Computed values

* rhombohedral titanium diselenide (space group R-3m, #166): optB88-vdW unit cell volume (hexagonal axes, 9 atoms) 205.9 Å³, volume per atom 22.87 Å³
* hexagonal Li2Ba2AsBi (space group P-6m2, #187): hybrid DFT (HSE06) unit cell volume (Z = 1) 180.8 Å³
* Ti4Ta2C5 (space group C2/m): DFT-PBEsol unit cell volume 247.2 Å³, number of atoms in the cell 22
* tetragonal Mo6Al2C (space group I4/mmm, #139): DFT-PBEsol unit cell volume (18 atoms) 259.1 Å³
* IrAuCd2In2 (space group P4/mmm): hybrid DFT (HSE06) unit cell volume (24 atoms) 541.4 Å³
* VMo2TaSe8 (space group P3m1): r2SCAN+rVV10 unit cell volume (12 atoms) 253.8 Å³
* tetragonal Sr3Ga2Se6 (space group I4/mmm, #139): hybrid DFT (HSE06) unit cell volume (Z = 2) 606.6 Å³
* Nb3V2W2 (space group C2/m): DFT (r2SCAN) unit cell volume 224.7 Å³, number of formula units Z 2
* Hf2Au (space group I4/mmm): DFT-PBE unit cell volume (Z = 2) 123.2 Å³
* trigonal GaAl2 (space group P-3m1, #164): DFT-PBE unit cell volume 51.29 Å³, number of formula units Z 1
* trigonal GeSb4Se4 (space group P-3m1, #164): r2SCAN+rVV10 unit cell volume 244.4 Å³, number of atoms in the cell 9
* orthorhombic Ta3MoC4 (space group Pmmm, #47): PET-MAD-S 1.6 (machine-learned potential) unit cell volume (Z = 1) 87.22 Å³, volume per atom 10.90 Å³
* hexagonal Ba5(BO3)2Te2 (space group P-6m2, #187): DFT-PBE unit cell volume (Z = 1) 414.9 Å³, volume per atom 27.66 Å³
* CdRu2Al3 (space group P4/mmm): DFT-PBEsol unit cell volume (Z = 1) 88.63 Å³
* tetragonal Mg4Mn4SnSi2Ge (space group I4mm, #107): DFT (r2SCAN) unit cell volume 432.1 Å³, number of formula units Z 2
* tetragonal Sc3Ru2Ga (space group P4/mmm, #123): hybrid DFT (HSE06) unit cell volume 102.8 Å³, number of formula units Z 1, volume per atom 17.13 Å³